Computed values

CaHf2TeO8 (space group Cmmm) by hybrid DFT (HSE06) → electronic contribution to the dielectric constant 3.76, index of refraction (n) 1.94, optical anisotropy Δn 0.108, reflectance in the transparent region below the gap 0.102, electronic polarisability 17.3 Å³ per formula unit